[r²SCAN] amorphous HfO2, Pt_Hf center, mean of the individual site values (remark: the same calculation in HSE06 failed its lab check; a learned potential made the glass): transition level above valence band (+1/0) = 0.45 eV, transition level above valence band (0/-1) = 1.97 eV, transition level above valence band (-1/-2) = 1.48 eV, transition level above valence band (-2/-3) = 3.17 eV, transition level above valence band (-3/-4) = 2.62 eV, transition level above valence band (0/-2) = 1.73 eV